{"compound": "Ce₃W₂N₆", "space_group": "I4/mmm", "method": "r2SCAN", "plasma frequency [eV]": 2.21, "rms Fermi velocity [×10⁵ m/s]": 2.59, "resistivity times mean free path [×10⁻¹⁶ Ω m²]": 32.1, "lowest plasma frequency [eV]": 1.11, "highest plasma frequency [eV]": 2.59, "resistivity times mean free path along best axis [×10⁻¹⁶ Ω m²]": 24.6}
{"compound": "Na₃MnSb₂Se₆", "space_group": "C2/m", "method": "r2SCAN", "plasma frequency [eV]": 1.80, "rms Fermi velocity [×10⁵ m/s]": 2.55, "resistivity times mean free path [×10⁻¹⁶ Ω m²]": 41.5, "lowest plasma frequency [eV]": 1.03, "highest plasma frequency [eV]": 2.08, "resistivity times mean free path along best axis [×10⁻¹⁶ Ω m²]": 31.8}
{"compound": "LaPd3Ga4", "space_group": "P4/mmm", "method": "r2SCAN", "plasma frequency [eV]": 5.69, "rms Fermi velocity [×10⁵ m/s]": 6.92, "resistivity times mean free path [×10⁻¹⁶ Ω m²]": 11.0, "lowest plasma frequency [eV]": 3.89, "highest plasma frequency [eV]": 6.40, "resistivity times mean free path along best axis [×10⁻¹⁶ Ω m²]": 8.86}
{"compound": "Y₃Cu₈Zn", "space_group": "R3m", "method": "r2SCAN", "plasma frequency [eV]": 3.34, "rms Fermi velocity [×10⁵ m/s]": 3.26, "resistivity times mean free path [×10⁻¹⁶ Ω m²]": 15.6, "lowest plasma frequency [eV]": 3.30, "highest plasma frequency [eV]": 3.37, "resistivity times mean free path along best axis [×10⁻¹⁶ Ω m²]": 14.8}